Computed values

* tetragonal Mg2Cd2Te3Se (space group P-4m2): r2SCAN+rVV10 with the gap of HSE06, with independent particles k_film(633 nm) 0.00, refractive index n of the film at 633 nm 2.66